## CsV3Se3 (space group P21/m)
r2SCAN+rVV10 results
remark: the magnetic order is undecided
total spin moment per formula unit: 0.00 μB

## Y3Ni6N (space group Pmn21, orthorhombic)
r2SCAN results
remark: the magnetic order is undecided
total spin moment per formula unit: 0.00 μB

## MgCd8Zn23Te32 (space group P-42m, tetragonal)
r2SCAN+rVV10 results
total spin moment per formula unit: 0.00 μB

## UAsS (space group P4/nmm, tetragonal)
PBEsol results
total spin moment per formula unit: 2.21 μB

## Co2FeGa (space group Fm-3m)
r2SCAN results
total spin moment per formula unit: 5.2 μB

## ScInSe2 (space group R-3m, rhombohedral)
r2SCAN+rVV10 results
total spin moment per formula unit: 0.00 μB

## TlSbO3 (space group P-31c)
r2SCAN+rVV10 results
total spin moment per formula unit: 0.00 μB

## Sr5Sn2P6 (space group Pbam, orthorhombic)
r2SCAN results
total spin moment per formula unit: 0.00 μB